DFT results

(110)-oriented Y3Ru2Au surface (#123), d_slab = 12.0 Å by LDA (remark: doubtful) → density of states within about 0.2 eV of the Fermi level 0.695 states/eV per atom
Nb3V3Pt2 (#155) by vdW-DF → density of states within about 0.2 eV of the Fermi level 1.494 states/eV per atom
SrCa2LiN (#123) by LDA → density of states within about 0.2 eV of the Fermi level 0.732 states/eV per atom, Drude plasma energy (mean over directions) 3.231 eV, Drude plasma energy (in the basal plane) 3.164 eV, Drude plasma energy (along c) 3.361 eV, resistivity times mean free path, ρλ (mean over directions) 18.97 10⁻¹⁶ Ω m², resistivity times mean free path, ρλ (in the basal plane) 20.21 10⁻¹⁶ Ω m²
NiSn (#194), in the unit cell of AuSn by optB86b-vdW → density of states within about 0.2 eV of the Fermi level 0.840 states/eV per atom, mean Fermi velocity 4.940 10⁵ m/s, largest spin moment on one atom 0.000 μB
TiPtNiZn (#119) by vdW-DF → density of states within about 0.2 eV of the Fermi level 0.625 states/eV per atom, mean Fermi velocity 1.958 10⁵ m/s
TiCu3 (Pmmn), -3% uniaxial strain along [010], other dimensions held by r²SCAN → density of states within about 0.2 eV of the Fermi level 0.613 states/eV per atom, energy relative to the unstrained cell 8.687 meV/atom, uniaxial stress, positive in tension -7.730 GPa
NbMoCr3C2 (#8), +1% axial strain in the [001] direction by HSEsol (remark: doubtful: the average over energy may be far from the value at the Fermi level itself, and can even change the other way) → density of states within about 0.2 eV of the Fermi level 0.418 states/eV per atom
Hf2ReS3Te3 (#156) by LDA → density of states within about 0.2 eV of the Fermi level 0.457 states/eV per atom
(010)-oriented Ta2Rh3 surface (#43), d_slab = 13.1 Å by HSE12s → density of states within about 0.2 eV of the Fermi level 0.626 states/eV per atom
BaMgAg5P2 (P4/mmm) by LDA (remark: doubtful) → density of states within about 0.2 eV of the Fermi level 0.288 states/eV per atom
Ga3PBi2 (#123) by PBEsol → density of states within about 0.2 eV of the Fermi level 0.436 states/eV per atom
TiNiCuSi2 (I-4m2) by PBEsol → density of states within about 0.2 eV of the Fermi level 0.387 states/eV per atom, shear modulus (Hill average) 68.54 GPa, Young's modulus (Hill average) 181.2 GPa, elastic constant C11 211.2 GPa, elastic constant C12 137.9 GPa, elastic constant C13 137.4 GPa